Calculated properties

With r2SCAN meta-GGA, we obtain for Sr2Pd4CuSi3 (space group P-4m2, No. 115) a cell volume (10 atoms) of 184.9 Å³ and a volume per atom of 18.49 Å³.

With r2SCAN meta-GGA, we obtain for TiCoB (space group Pnma) a cell volume of 122.6 Å³, a number of formula units Z of 4 and a volume per atom of 10.22 Å³.

With DFT (PBEsol), we obtain for orthorhombic YFeO3 (space group Pnma, No. 62) a cell volume of 220.0 Å³ and a number of formula units Z of 4.

With PET-OMat-S (machine-learned potential), we obtain for PtGe2 (space group Pnnm, No. 58) a cell volume of 109.2 Å³ and a number of atoms in the cell of 6.

With DFT (PBEsol), we obtain for W3Ta (space group Ama2, No. 40) a cell volume (Z = 4) of 261.9 Å³.

With r²SCAN+rVV10, we obtain for Ca2PBr (space group R-3m, No. 166) a cell volume (hexagonal axes) of 319.9 Å³ and a number of atoms in the cell of 12.

Calculations on MgMn3Rh3P4 (space group P-6m2, No. 187) with r2SCAN meta-GGA yield a cell volume of 151.9 Å³, a number of formula units Z of 1 and a volume per atom of 13.81 Å³.

Calculations on HfTiSi (space group P4/nmm) with N12 yield a cell volume (Z = 2) of 99.80 Å³ and a volume per atom of 16.63 Å³.

Calculations on ordered Ge0.25Si0.75O2 (space group P3m1, No. 156) with r2SCAN meta-GGA yield a cell volume of 213.6 Å³ and a number of atoms in the cell of 12.

Calculations on PdNi3GeSi3 (space group Pm, No. 6) with DFT (PBEsol) yield a cell volume of 102.8 Å³ and a number of atoms in the cell of 8.

Calculations on Ag2Au6Sn (space group Immm) with DFT (PBEsol) yield a cell volume (Z = 2) of 315.3 Å³.

Calculations on KYSn (space group Pnma, No. 62) with r2SCAN meta-GGA yield a cell volume of 425.5 Å³ and a number of formula units Z of 4.

Calculations on Li2(B2H7)(BH4) (space group P1, No. 1) with r2SCAN meta-GGA yield a cell volume of 131.8 Å³, a number of formula units Z of 1 and a volume per atom of 8.240 Å³.

Calculations on beta-Sn with r2SCAN meta-GGA yield a cell volume of 110.1 Å³ and a number of atoms in the cell of 4.

With r²SCAN+rVV10, we obtain for Ba4PbBr10 (space group Immm, No. 71) a cell volume of 1094 Å³ and a number of formula units Z of 2.

Calculations on PbAs2O6 (space group P63/mcm, No. 193) with r2SCAN meta-GGA yield a cell volume of 228.8 Å³ and a number of atoms in the cell of 18.